At the r2SCAN level, Mg6IrPt2 (P-3m1) (remark: metallic, and in good metals electrons carry most of the heat) shows a ratio of bulk modulus to shear modulus of 2.86, a longitudinal elastic wave velocity (vl) of 3.98 km/s, a transverse speed of sound of 1.94 km/s, a vm of 2.18 km/s, a Debye temperature θD of 254 K and a lower limit of lattice thermal conductivity of 0.67 W/(m·K).
At the r2SCAN level, the (310) surface of Sc2MgGe2 (P4/mbm) shows a workfunction of 3.84 eV.
According to HSE06, PbHg2ZnTe4 (I-4) has a calculated electronic band gap of 1.01 eV.
At the G0W0@r2SCAN level, Sc3ZrN4 (Cmmm) (remark: a lower bound) shows a τh at 2 eV (G₀W₀) of 32.9 fs and an inelastic scattering length of holes at 2 eV in the G0W0 approximation of 14.6 nm.
At the r2SCAN level, HfTaNb14 (Cmmm) shows a Re(ε) at 633 nm of -4.3 and an ε″(633 nm) of 15.
At the r2SCAN+rVV10 level, TlPbI2Cl (Cmcm) shows a principal EFG component Vzz at the Tl site of -4.24 ×10²¹ V/m², a η of the EFG at Tl of 0.24, a principal EFG component Vzz at the Pb site of 15.2 ×10²¹ V/m², a η of the EFG at Pb of 0.11, a principal EFG component Vzz at the I site of -17.8 ×10²¹ V/m² and a η of the EFG at I of 0.02.
According to r2SCAN+U+rVV10, CrF5 (Pnma) has a Cr 3d orbital occupancy per atom of 3.6, a VBM-referenced center of mass of the occupied Cr 3d partial DOS of -4.49 eV, a F 2p orbital occupancy per atom of 5.4 and a VBM-referenced center of mass of the occupied F 2p partial DOS of -3.11 eV.
At the r2SCAN level, LuCuO2 (R-3m) (at 300 K) shows a lattice contribution to the thermal conductivity along a within one grain of size 100 nm of 8.8 W/(m·K), a κL along b in a single 100 nm grain of 8.8 W/(m·K) and a lattice contribution to the thermal conductivity along c within one grain of size 100 nm of 9.3 W/(m·K).
According to r2SCAN+rVV10, C12H14Cu3I3N4S (P-1) has an energy above the hull (EAH) of 220 meV per atom, a cohesive energy Ec of 4.51 eV atom⁻¹, a volumetric mass density of 2.88 g/cc and a DFT+SOC formation energy of -0.066 eV atom⁻¹.
According to HSE06, BaCdScF7 (Cmcm) has a calculated electronic band gap of 7.16 eV.
At the r2SCAN level, MnRhTiSe4 (Cm) (for T = 600 K) (remark: metallic, and in good metals electrons carry most of the heat; the lattice part leaves out scattering by electrons, so may be too high) shows a κL along a of 0.69 W/(m·K), a lattice thermal conductivity κl in the b direction of 1.1 W/(m·K) and a lattice thermal conductivity along [001] of 0.75 W/(m·K).
At the r2SCAN level, a neutral boron interstitial defect (B_i) in ScTi2Pt9 (P4/mmm) (24 atoms per supercell) shows a maximum host-atom displacement Δr_max of 0.138 Å.
According to r2SCAN+rVV10, Cs3LaTb2Te6 (C2/m) has a valence-band separation Ev1 − Ev2 of 0.00 eV.
At the r2SCAN+rVV10 with HSE06 band edges level, sulfur-site fluorine (F_S) in 1T-PtS2 shows a ZPL position for electron capture by a center of charge +1 of 0.76 eV, an E_rel (e⁻ capture at q = +1) of 0.08 eV, an Eem (radiative e⁻ capture, initial charge +1) of 0.68 eV and a luminescence band width at room temperature for capture of an electron by the defect with charge +1 of 0.15 eV.
At the r2SCAN with HSE06's shift level, a-Se-S-Ge (32 at.% S and 20 at.% Ge, balance Se) (remark: a learned potential made the glass; this method failed a lab check: Tauc gap, between like materials) shows a calculated Tauc gap of 1.798 eV.
According to r2SCAN, a (112)-oriented surface of B27-TiB has a workfunction of 3.79 eV.
At the HSE06 level, the Cu 2p3/2 core level of 2H-YCuO2 (P63/mmc) shows a core-electron binding energy (CEBE) measured from the VB top of 929.33 eV.
At the HSE06 level, bismuth-site carbon (C_Bi) in Ca4Bi2O (I4/mmm) shows a (0/1-) thermodynamic transition level above the valence band edge of 0.10 eV and a (0/1-) thermodynamic transition level below the conduction band edge of 1.32 eV.
At the HSE06 level, Tl2AsF5 (I4mm) shows a volumetric mass density of 5.723 g/cc, a mean nearest-neighbour distance of 2.137 Å, a unit-cell parameter a of 6.460 Å, a c of 8.047 Å and a mean Tl-site bond distance (CN = 10) of 3.104 Å.
According to PBEsol, YLuV2Se8 (I-4) (remark: without LO-TO splitting) has a top zone-centre optical mode of 341 cm⁻¹.
At the r2SCAN level, Bi2CuIrO8 (Cmmm) (for T = 300 K) shows a Λ_median of heat-carrying phonons of 29 nm, a median vg of heat-carrying phonons of 2.8 km/s and a median τ of heat-carrying phonons of 9.0 ps.
According to r2SCAN, Ti3GaN (Cmcm) has an electron–phonon coupling constant λ of 0.37, a Σλ_ν/λ for the three lowest phonon branches (ν = 1–3) of 16 %, a SC transition temperature (Tc) of 0.27 K, an anisotropic Tc of 0.32 K, a superconducting transition temperature from the McMillan formula of 0.31 K and an Allen–Dynes Tc of 0.31 K.
According to PBEsol, GeV2N4 (Fd-3m) has a bulk elastic modulus of 270 GPa.
According to GW (G0W0@PBE), YOF (R-3m) (lattice parameters set to BiOF values) has a calculated electronic band gap of 6.00 eV.